Calculated properties

Within r2SCAN, potassium difluorodioxoiodate (KIO$_{2}$F$_{2}$) in #29 is found to have an electronic permittivity of 2.58, an ionic permittivity of 3.62, a refractive index of 1.61, a birefringence of 0.061, a reflectance below the gap of 0.054 and an electronic polarisability of 8.64 Å³ per formula unit. In the lab, KIO2F2 (Pca21) shows a refractive index of 1.554 (at 1064 nm, least principal value).
Ru$_{5}$Zr$_{2}$GeB$_{2}$ in #127 was studied in r2SCAN, where its states at the Fermi level per eV per atom of its element (Zr 4d) equals 0.32, its states at the Fermi level per eV per atom of its element (Ru 4d) equals 0.41, its states at the Fermi level per eV per atom of its element (Ge 4s) equals 0.006, its states at the Fermi level per eV per atom of its element (Ge 4p) equals 0.12 and its states at the Fermi level per eV per atom of its element (B 2p) equals 0.084.
Ni$_{21}$Yb$_{2}$B$_{6}$ in #225 was studied in r2SCAN, where its magnetic moment equals 0.09 μB per atom.
ScAgTe$_{2}$ in #115 was studied in r2SCAN, where its density equals 4.982 g/cm³, its mean distance to the nearest neighbour equals 2.804 Å, its lattice constant a equals 4.608 Å, its lattice constant c equals 6.404 Å and its mean distance from the Sc site to its 4 nearest neighbours equals 2.802 Å.
Pb$_{5}$Ge$_{6}$C in #6 was studied in r2SCAN, where its formation energy equals 0.39 eV per atom.
Li$_{3}$Cl$_{2}$At in #44 was studied in r2SCAN, where its lowest optical phonon at the zone centre (negative if imaginary) equals 60.22 cm⁻¹, its mean electronic relative permittivity equals 2.904 and its long-wavelength refractive index (mean over directions) equals 1.704.
Within r2SCAN, Ir$_{2}$CuO$_{5}$ in #51 is found to have a density of 10.03 g/cm³, an energy above competing phases of 48 meV/atom, a cohesive energy of 4.90 eV/atom and a states at Fermi level of 0.38 per eV per atom.
Within r2SCAN, Bi$_{2}$Ca$_{2}$O$_{5}$ in #2 is found to have a magnetic moment of 0.00 μB per atom.
BaMn$_{2}$P$_{4}$O$_{14}$ in #2 was studied in r2SCAN+U (remark: without LO-TO splitting), where its highest zone-center phonon equals 1254 cm⁻¹.
Within r2SCAN+rVV10, C36H34O2 in P-1 is found to have an electron mass (at 13° from b) of 1.3 m_e and an electron mass (along a) of 8.1 m_e.
Pb4S2SeTe in P4mm was studied in LDA, where its lowest optical phonon at the zone centre (negative if imaginary) equals -30.87 cm⁻¹.
Within r2SCAN, NiZn5 in P-62m is found to have a plasma frequency of 7.51 eV, a rms Fermi velocity of 9.73 ×10⁵ m/s, a resistivity times mean free path of 8.62 ×10⁻¹⁶ Ω m², a lowest plasma frequency of 7.38 eV, a highest plasma frequency of 7.78 eV and a resistivity times mean free path along best axis of 8.11 ×10⁻¹⁶ Ω m².